Computed values

a learned potential, on a structure that the potential relaxed and DFT didn't run on BiRh3S6 in P-1 finished: MLIP-relaxed volume (no DFT relaxation) = 17.60 Å³/atom, energy of formation ΔEf from a machine-learned interatomic potential at the geometry optimized with that potential rather than DFT = -0.372 eV per atom, ΔE_MLIP vs. competing phases (MLIP-relaxed, not DFT-relaxed) = 151 meV per atom
a learned potential, on a structure that the potential relaxed and DFT didn't run on AgP11Rh4Si in Cm finished: MLIP-relaxed volume (no DFT relaxation) = 15.18 Å³/atom, energy of formation ΔEf from a machine-learned interatomic potential at the geometry optimized with that potential rather than DFT = -0.516 eV per atom, ΔE_MLIP vs. competing phases (MLIP-relaxed, not DFT-relaxed) = 88 meV per atom
a learned potential, on a structure that the potential relaxed and DFT didn't run on Cr4Mo4Si23Tc4 in P1 finished: MLIP-relaxed volume (no DFT relaxation) = 12.80 Å³/atom, energy of formation ΔEf from a machine-learned interatomic potential at the geometry optimized with that potential rather than DFT = -0.385 eV per atom, ΔE_MLIP vs. competing phases (MLIP-relaxed, not DFT-relaxed) = 46 meV per atom